Calculated properties

Task: estimate the r²SCAN+rVV10 result for tetragonal Rb3In3BiSb2 (space group P4/nmm, No. 129).
Answer: intermediate principal plasma energy normalized to the largest 1, fraction of incident solar radiation absorbed by a flat surface 58 %, T_vis (daylight, 10 nm thick film) 38 %, plasmonic figure of merit −ε′/ε″ at 1550 nm 2.73, R(1550 nm) 67 % and absolute reflectance anisotropy between polarizations at 1550 nm 67 points

Q: What does DFT-r2SCAN give for orthorhombic Ba3Al3Si2 (space group Cmcm, No. 63)?
A: The intermediate principal plasma energy normalized to the largest is 0.47, the fraction of incident solar radiation absorbed by a flat surface is 55 %, the T_vis (daylight, 10 nm thick film) is 33 %, the plasmonic figure of merit −ε′/ε″ at 800 nm is 0.00, the R(800 nm) is 42 % and the absolute reflectance anisotropy between polarizations at 800 nm is 14 points.

Task: estimate the DFT-r2SCAN result for tetragonal Hf4ZrC4 (space group I4/m, No. 87).
Answer: intermediate principal plasma energy normalized to the largest 1, fraction of incident solar radiation absorbed by a flat surface 52 %, T_vis (daylight, 10 nm thick film) 28 %, plasmonic figure of merit −ε′/ε″ at 633 nm 0.00, R(633 nm) 49 % and absolute reflectance anisotropy between polarizations at 633 nm 14 points